{"formula": "SrTeS3", "sg": "Pna21", "xc": "r2SCAN+rVV10", "number of 5s electrons per tellurium atom in filled states": 1.8, "Te 5s-band center vs. VBM (occupied states) [eV]": -11.79, "number of 5p electrons per tellurium atom in filled states": 3.1, "number of 3p electrons per sulfur atom in filled states": 4.9, "S 3p-band center vs. VBM (occupied states) [eV]": -2.18}
{"formula": "Cr2CoB2", "sg": "Immm, no. 71", "xc": "DFT (r2SCAN)", "number of 3d electrons per chromium atom in filled states": 5.1, "centre of gravity of the occupied Cr 3d states with respect to the Fermi energy [eV]": -2.56, "number of 3d electrons per cobalt atom in filled states": 7.8, "centre of gravity of the occupied Co 3d states with respect to the Fermi energy [eV]": -2.40, "number of 2p electrons per boron atom in filled states": 2.6, "centre of gravity of the occupied B 2p states with respect to the Fermi energy [eV]": -4.79}
{"formula": "cotunnite-type tin dichloride", "sg": "Pnma, no. 62", "xc": "r2SCAN+rVV10", "number of 5s electrons per tin atom in filled states": 1.9, "Sn 5s-band center vs. VBM (occupied states) [eV]": -4.30, "number of 5p electrons per tin atom in filled states": 1.3, "number of 3p electrons per chlorine atom in filled states": 5.4, "Cl 3p-band center vs. VBM (occupied states) [eV]": -2.38}
{"formula": "C3H7NO5", "sg": "P21/c, no. 14", "xc": "r2SCAN+rVV10", "number of 2p electrons per carbon atom in filled states": 2.0, "C 2p-band center vs. VBM (occupied states) [eV]": -5.44, "number of 1s electrons per hydrogen atom in filled states": 0.5, "H 1s-band center vs. VBM (occupied states) [eV]": -6.65, "number of 2p electrons per oxygen atom in filled states": 4.7, "O 2p-band center vs. VBM (occupied states) [eV]": -3.02}
{"formula": "YZrPd6", "sg": "P4/mmm, no. 123", "xc": "DFT (r2SCAN)", "number of 4d electrons per yttrium atom in filled states": 2.0, "centre of gravity of the occupied Y 4d states with respect to the Fermi energy [eV]": -2.87, "number of 4d electrons per zirconium atom in filled states": 2.8, "centre of gravity of the occupied Zr 4d states with respect to the Fermi energy [eV]": -3.12, "number of 4d electrons per palladium atom in filled states": 9.3, "centre of gravity of the occupied Pd 4d states with respect to the Fermi energy [eV]": -2.94}
{"formula": "NaBa4Sb3O12", "sg": "Im-3m, no. 229", "xc": "DFT (r2SCAN)", "number of 2p electrons per oxygen atom in filled states": 5.2, "O 2p-band center vs. VBM (occupied states) [eV]": -1.75}
{"formula": "Ti4Zn3Sn", "sg": "Pmma, no. 51", "xc": "DFT (r2SCAN)", "number of 5p electrons per tin atom in filled states": 3.5, "centre of gravity of the occupied Sn 5p states with respect to the Fermi energy [eV]": -3.54}
{"formula": "TiMo5Si2", "sg": "P-4m2, no. 115", "xc": "DFT (r2SCAN)", "number of 3d electrons per titanium atom in filled states": 3.0, "centre of gravity of the occupied Ti 3d states with respect to the Fermi energy [eV]": -2.11, "number of 4d electrons per molybdenum atom in filled states": 5.3, "centre of gravity of the occupied Mo 4d states with respect to the Fermi energy [eV]": -2.82, "number of 3p electrons per silicon atom in filled states": 2.9, "centre of gravity of the occupied Si 3p states with respect to the Fermi energy [eV]": -4.08}